compound, space group, system, functional, remark, result
Cs2I4O11, P21/c, "S on O's site, site 4e at 0.4 0.03 0.61", r2SCAN with HSE06 band edges, further charges may be stable, ZPL energy for electron capture by the +2 charge state 2.53 eV; classical activation energy for non-radiative electron capture by a centre of charge +2 0.02 eV
Na₅Nd₄Si₄O₁₆F, No. 82, "missing Na atom, on the 2a site, fractional coordinates 0, 0, 0", r2SCAN with HSE06 band edges, further charges may be stable, photoluminescence linewidth at 300 K for recombination of a conduction-band electron with the defect in charge state 0 0.75 eV
B1 gallium mononitride, -, temperature: 300 K, r2SCAN meta-GGA, -, cubic anharmonic force as a percentage of the harmonic force at classical thermal displacements 14; percentage contribution of four-phonon processes to the scattering of heat-carrying phonons 10; 100 × κC/(κP + κC) 5
Ba₃Au₂Al₉, No. 71, -, r2SCAN meta-GGA, "metallic, and in good metals electrons carry most of the heat", ratio of bulk modulus to shear modulus 1.41; longitudinal wave velocity 4.40 km s⁻¹; transverse speed of sound 2.66 km s⁻¹; mean sound velocity vm 2.94 km s⁻¹; Debye temperature 302 K; amorphous limit of the lattice thermal conductivity 0.64 W m⁻¹ K⁻¹
film of gold (111) (Fm-3m) on NaHoS₂ (0001) (R-3m), -, -, r2SCAN+rVV10, -, minimum atom–atom distance between film and substrate 2.91 Å; interface dipole barrier 1.94 eV
Ba₂(OH)₂ICl, No. 156, -, r2SCAN + spin-orbit coupling, -, energy separation of the spin-split valence bands 0.00 meV; energy separation of the spin-split conduction bands 0.00 meV
Nb2S, P4/nmm, -, r2SCAN+rVV10, -, G 61 GPa; modulus of elasticity in tension 151 GPa
cubic perovskite cesium calcium tribromide, No. 221, +1% strain applied along the [001] axis, GW (G₀W₀@LDA), -, computed energy band gap 6.44 eV
chalcopyrite CuTlTe₂, -, -, r2SCAN+SOC, -, mean density of states in a window of roughly ±0.2 eV centred on EF 0.087 states/eV per atom
RhPt₇Bi₂Sb₂, No. 139, -, r2SCAN meta-GGA, -, average QTAIM atomic volume of Rh 13.8 Å^3; average QTAIM atomic volume of Pt 20.0 Å^3; average QTAIM atomic volume of Bi 24.3 Å^3; average QTAIM atomic volume of Sb 23.6 Å^3
Pt₅Al, No. 123, -, r2SCAN meta-GGA, -, mean density of states in a window of roughly ±0.2 eV centred on EF 1.060 states/eV per atom; GH 62.85 GPa; isotropic Young's modulus in the Voigt–Reuss–Hill (VRH) scheme 173.8 GPa; elastic stiffness c11 378.5 GPa; elastic stiffness c12 146.9 GPa; elastic stiffness c13 215.5 GPa
a-Fe₇₅Co₁₅B₁₀, -, -, r2SCAN meta-GGA, a learned potential made the glass; some cells are partly ordered, dens. 7.67 g/cm^3